According to DFT-r2SCAN, Sr3SiO [Imma] has a unit-cell volume (Z = 4) of 514.0 Å³ and a volume per atom of 25.70 Å³.
At the PBEsol+D3(BJ) level, cubic Sn2Ag [Fm-3m] shows a unit-cell volume of 285.9 Å³ and a number of atoms in the cell of 12.
At the DFT (LDA) level, LiZrRhGe [F-43m] shows a unit-cell volume of 232.3 Å³ and a number of atoms in the cell of 16.
At the DFT-PBEsol level, tetragonal Zn4CdO5 [I-4m2] shows a unit-cell volume of 252.5 Å³ and a number of formula units Z of 2.
At the r2SCAN+rVV10 level, rhombohedral InAsSe3 [R3m] shows a unit-cell volume (hexagonal axes) of 363.4 Å³ and a number of atoms in the cell of 15.
According to PBE+U, orthorhombic Cr2SiO4 [Fddd] has a unit-cell volume of 650.7 Å³, a number of atoms in the cell of 56 and a volume per atom of 11.62 Å³.
At the MACE-MPA-0+D3(BJ) (machine-learned potential) level, hexagonal SnO2 [P63/mmc] shows a unit-cell volume (12 atoms) of 357.9 Å³.
According to DFT (LDA), B3 MgTe has a unit-cell volume of 259.9 Å³ and a number of atoms in the cell of 8.
At the MACE-MPA-0 (machine-learned potential) level, orthorhombic NiPt6FeMn [Fmm2] shows a unit-cell volume (Z = 4) of 527.6 Å³.
At the r2SCAN+rVV10 level, monoclinic GaHgBSe4 [Pc] shows a unit-cell volume (Z = 2) of 322.8 Å³ and a volume per atom of 23.06 Å³.
According to r2SCAN+rVV10, rhombohedral Sn3MgAs2Br2 [R-3m] has a unit-cell volume (hexagonal axes) of 2545 Å³, a number of atoms in the cell of 96 and a volume per atom of 26.51 Å³.
At the r2SCAN+D4 level, PtI8 [C2/m] shows a unit-cell volume of 753.8 Å³ and a number of atoms in the cell of 18.
At the DFT-PBEsol level, orthorhombic CdSiPAs [I212121] shows a unit-cell volume of 355.5 Å³, a number of formula units Z of 4 and a volume per atom of 22.22 Å³.
According to r2SCAN+rVV10, monoclinic MoHfO5 [Pm] has a unit-cell volume (7 atoms) of 92.91 Å³.
At the DFT-r2SCAN level, orthorhombic InPt6Sc5 [Immm] shows a unit-cell volume (Z = 2) of 424.6 Å³.
At the r2SCAN+U+rVV10 level, orthorhombic MnTl2LiBr5 [Cmc21] shows a unit-cell volume (Z = 4) of 1044 Å³.
According to DFT (LDA), rhombohedral LiRbO8Br2 [R3m] has a unit-cell volume (hexagonal axes) of 715.0 Å³ and a number of atoms in the cell of 36.
At the MACE-MPA-0 (machine-learned potential) level, tetragonal Cu9TiPt2 [P4/mmm] shows a unit-cell volume (12 atoms) of 156.2 Å³ and a volume per atom of 13.02 Å³.
At the r2SCAN+D4 level, α-TeI [P-1] shows a unit-cell volume of 639.0 Å³ and a number of atoms in the cell of 16.
According to PET-OMAD-S (machine-learned potential), InGaAsSb [P3m1] has a unit-cell volume of 113.5 Å³ and a number of formula units Z of 1.
According to DFT-r2SCAN, Ga2In2AsSb3 [R3m] has a unit-cell volume (hexagonal axes) of 732.2 Å³ and a number of formula units Z of 3.
According to DFT-r2SCAN, Pr2MgNiO6 [R-3] has a unit-cell volume (hexagonal axes) of 336.6 Å³ and a number of atoms in the cell of 30.
According to r2SCAN+rVV10, rhombohedral SnIn2CaCl6 [R3] has a unit-cell volume (hexagonal axes) of 882.9 Å³ and a number of formula units Z of 3.
According to EAM (force field), TiAl2 [Fm-3m] has a unit-cell volume (12 atoms) of 255.1 Å³.